First-principles data

r²SCAN gives VGe (No. 221) a computed E_gap of 0.00 eV.

r²SCAN+rVV10 gives KS3 (No. 14) an average volume of potassium atoms by Bader partitioning of 21.2 Å^3 and an average volume of sulfur atoms by Bader partitioning of 28.4 Å^3.